C1 Ge3 Y5 in #193
functional: r2SCAN
4d-projected local density of states at the Fermi level per eV per yttrium atom: 0.66
4s-projected local density of states at the Fermi level per eV per germanium atom: 0.007
4p-projected local density of states at the Fermi level per eV per germanium atom: 0.66
2p-projected local density of states at the Fermi level per eV per carbon atom: 0.78